Computed values

At the r2SCAN level, MgCrO4 in Cmcm, #63 shows a heat capacity Cv at 50 K of 12.0 J/(mol K), a heat capacity Cv at 100 K of 40.8 J/(mol K), a heat capacity Cv at 200 K of 82.8 J/(mol K), a heat capacity Cv at 298 K of 105.0 J/(mol K), a heat capacity Cv at 600 K of 133.2 J/(mol K) and a heat capacity Cv at 1000 K of 142.8 J/(mol K).

According to r2SCAN, Sr3CoON2 in P4/mmm, #123 has a heat capacity Cv at 50 K of 37.1 J/(mol K), a heat capacity Cv at 100 K of 88.9 J/(mol K), a heat capacity Cv at 200 K of 134.4 J/(mol K), a heat capacity Cv at 298 K of 151.9 J/(mol K), a heat capacity Cv at 600 K of 167.3 J/(mol K) and a heat capacity Cv at 1000 K of 172.2 J/(mol K).

According to r2SCAN, Sc2Zr4Sn3N3 in C2/c, #15 has a convex hull distance ΔE_hull of 82 meV/atom, an atomization energy per atom of 5.87 eV atom⁻¹, a N(EF) of 0.41 per eV per atom, an unrenormalized Sommerfeld coefficient γ0 of 11.5 mJ/(mol K²), a calculated density of 6.87 g cm⁻³ and a formation enthalpy with spin-orbit coupling of -1.288 eV atom⁻¹.

At the PET-OMAD-S (machine-learned potential) level, CdInAsS in R3m, #160 shows a lowest zone-centre optic mode frequency (negative when imaginary) of 38.61 cm⁻¹, an isotropically averaged linear thermal expansion coefficient (TEC) at 300 K of 4.977 ppm/K, a macroscopic Grüneisen parameter at 300 K of 0.563, an isobaric heat capacity at 300 K of 94.40 J/(mol K) and an entropy at 298.15 K of 151.76 J/(mol K).

According to PBEsol+DMFT, NbMoS3Se in P1, #1 has a Sommerfeld coefficient γ of 6.282 mJ/(mol K²).

According to r2SCAN, AgCd3(CO3)4 in C2 has a convex hull distance ΔE_hull of 46 meV/atom, an atomization energy per atom of 4.85 eV atom⁻¹, a N(EF) of 0.15 per eV per atom, an unrenormalized Sommerfeld coefficient γ0 of 7.2 mJ/(mol K²) and a calculated density of 4.76 g cm⁻³.

At the r2SCAN level, Zr5Si3B in P63/mcm shows a convex hull distance ΔE_hull of 79 meV/atom, an atomization energy per atom of 6.28 eV atom⁻¹, a N(EF) of 0.61 per eV per atom, an unrenormalized Sommerfeld coefficient γ0 of 12.96 mJ/(mol K²) and a calculated density of 5.80 g cm⁻³.

At the r2SCAN level, Sc3ZrC2Te2 in P3m1, #156 shows a convex hull distance ΔE_hull of 82 meV/atom, an atomization energy per atom of 5.71 eV atom⁻¹, a N(EF) of 0.46 per eV per atom, an unrenormalized Sommerfeld coefficient γ0 of 8.64 mJ/(mol K²), a calculated density of 5.74 g cm⁻³ and a formation enthalpy with spin-orbit coupling of -1.016 eV atom⁻¹.

At the r2SCAN level, ScZr2NiCu2In3 in Amm2, #38 shows a convex hull distance ΔE_hull of 20 meV/atom, an atomization energy per atom of 4.30 eV atom⁻¹, a N(EF) of 0.47 per eV per atom, an unrenormalized Sommerfeld coefficient γ0 of 10.08 mJ/(mol K²) and a calculated density of 7.72 g cm⁻³.

According to r²SCAN+rVV10, Ba3LaSe4 in Cmmm, #65 has a convex hull distance ΔE_hull of 32 meV/atom, an atomization energy per atom of 5.05 eV atom⁻¹, a N(EF) of 0.28 per eV per atom, an unrenormalized Sommerfeld coefficient γ0 of 5.28 mJ/(mol K²) and a calculated density of 5.37 g cm⁻³.

At the r²SCAN+U level, La2NiTiO6 in P21/c shows a S_vib(50 K) of 15 J/(mol K), a S_vib(100 K) of 54 J/(mol K), a S_vib(200 K) of 141 J/(mol K), a S_vib(298 K) of 214 J/(mol K), a S_vib(600 K) of 369 J/(mol K) and a S_vib(1000 K) of 492 J/(mol K).

According to r2SCAN, SrIn2Sn2 in R-3m, #166 has a convex hull distance ΔE_hull of 99 meV/atom, an atomization energy per atom of 2.91 eV atom⁻¹, a N(EF) of 0.38 per eV per atom, an unrenormalized Sommerfeld coefficient γ0 of 4.50 mJ/(mol K²), a calculated density of 6.14 g cm⁻³ and a formation enthalpy with spin-orbit coupling of -0.291 eV atom⁻¹.

At the r²SCAN+rVV10 level, Sr3GaP3 in Cmce, #64 shows a heat capacity Cv at 50 K of 52.5 J/(mol K), a heat capacity Cv at 100 K of 110.6 J/(mol K), a heat capacity Cv at 200 K of 151.9 J/(mol K), a heat capacity Cv at 298 K of 163.8 J/(mol K), a heat capacity Cv at 600 K of 171.5 J/(mol K) and a heat capacity Cv at 1000 K of 173.6 J/(mol K).

At the r2SCAN level, Na3FeS3 in P21/c, #14 shows a heat capacity Cv at 50 K of 47.6 J/(mol K), a heat capacity Cv at 100 K of 105.0 J/(mol K), a heat capacity Cv at 200 K of 148.4 J/(mol K), a heat capacity Cv at 298 K of 161.7 J/(mol K), a heat capacity Cv at 600 K of 171.5 J/(mol K) and a heat capacity Cv at 1000 K of 173.6 J/(mol K).

According to r²SCAN+rVV10, Ac2IrTe in R-3m, #166 has a convex hull distance ΔE_hull of 0.0 meV/atom, an atomization energy per atom of 5.70 eV atom⁻¹, a N(EF) of 0.58 per eV per atom, an unrenormalized Sommerfeld coefficient γ0 of 5.52 mJ/(mol K²), a calculated density of 9.72 g cm⁻³ and a formation enthalpy with spin-orbit coupling of -1.225 eV atom⁻¹.

At the r2SCAN level, MoFeSi in F-43m shows a convex hull distance ΔE_hull of 110 meV/atom, an atomization energy per atom of 5.21 eV atom⁻¹, a N(EF) of 0.04 per eV per atom, an unrenormalized Sommerfeld coefficient γ0 of 0.27 mJ/(mol K²) and a calculated density of 7.17 g cm⁻³.